Computed values

formula; theory; energy barrier for adatom migration on a terrace [eV]; step-descent barrier [eV]; log10 of the island density in cm⁻²; exposed seed area fraction after 1 ML of deposition [%]; share of atoms swapped into the seed layer [%]
Au on Pd(100), at 273 K and 0.0014 ML/s; VASP (PBE); 0.601; 0.497; 12.72; 3.16; 0.0